First-principles data

formula & symmetry & method & result \\
\hline
NaHgBiF6 & P3 & PBEsol & unit-cell volume 117.3 Å³; number of atoms in the cell 9 \\
GaAlInBP$_4$ & Pm, No. 6 & HSE06 & unit cell volume (8 atoms) 151.9 Å³ \\
In$_2$Ga & Cmmm, No. 65 & PBEsol & unit cell volume (12 atoms) 276.4 Å³ \\
ScHfRuCo & F$\bar{4}$3m, No. 216 & MACE-MPA-0 (machine-learned potential) & unit cell volume 257.8 Å³; number of atoms in the cell 16 \\
Ca$_2$AlNbO$_6$ & Fm$\bar{3}$m, No. 225 & PBEsol & volume of the unit cell (Z = 4) 448.7 Å³ \\
hP12-WB$_2$ & - & SevenNet-l3i5 (machine-learned potential) & volume of the unit cell (Z = 4) 111.4 Å³ \\
rutile GeO$_2$ & P4$_2$/mnm, No. 136 & r²SCAN0 & volume of the conventional unit cell (6 atoms) 54.30 Å³ \\
HfNbB$_3$ & Cmcm, No. 63 & r²SCAN & unit-cell volume 209.8 Å³; number of formula units Z 4 \\
Au2Pb & Fd-3m & r²SCAN & cell volume V (24 atoms) 520.7 Å³ \\
CeO$_2$ & I4$_1$/amd, No. 141 & PBEsol & unit cell volume (12 atoms) 214.3 Å³; volume per atom 17.86 Å³ \\
MoFe$_3$Au$_3$ZnSn & P4mm, No. 99 & r²SCAN & unit cell volume (72 atoms) 1161 Å³ \\
Mg4SeTe3 & P4mm & rev-vdW-DF2 & cell volume V 231.3 Å³; number of atoms in the cell 8; volume per atom 28.91 Å³ \\
δ-MoN & P6$_3$mc, No. 186 & LAK & cell volume 165.6 Å³; number of formula units Z 8 \\
MgSc$_6$Cu$_5$ & Cmmm, No. 65 & r²SCAN & cell volume V (Z = 2) 427.6 Å³; volume per atom 17.82 Å³ \\
KCdFBrCl & P1, No. 1 & r²SCAN & unit cell volume 544.1 Å³; number of atoms in the cell 20 \\
Sc$_4$TaC$_4$ & C2/m, No. 12 & r²SCAN & cell volume V (36 atoms) 493.2 Å³; volume per atom 13.70 Å³ \\